r2SCAN+D3 predicts that rhombohedral SbI3 (space group R-3) has a volume of the conventional unit cell (hexagonal axes, Z = 6) of 1001 Å³ and a volume per atom of 41.72 Å³. r2SCAN meta-GGA predicts that Ba2Bi2O5 (space group P21/c) has a volume of the conventional unit cell (18 atoms) of 339.7 Å³. r2SCAN meta-GGA predicts that K4TeSe (space group P4/mmm) has a volume of the conventional unit cell of 249.6 Å³ and a number of formula units Z of 1. r2SCAN meta-GGA predicts that Cu2ZnGa (space group P-3m1) has a volume of the conventional unit cell (Z = 2) of 108.2 Å³ and a volume per atom of 13.52 Å³. MACE-MPA-0 (machine-learned potential) predicts that CoCu (space group I41/amd) has a volume of the conventional unit cell (Z = 4) of 91.68 Å³ and a volume per atom of 11.46 Å³. GFN1-xTB (tight binding) gives SnGe7Si4 (space group P1) a volume of the conventional unit cell (Z = 1) of 287.4 Å³. r2SCAN meta-GGA predicts that NbRh4Al5 (space group P4/mmm) has a volume of the conventional unit cell (10 atoms) of 138.9 Å³. PET-OMat-S (machine-learned potential) gives Co2AgSi4 (space group R-3m) a volume of the conventional unit cell (hexagonal axes, 21 atoms) of 303.3 Å³.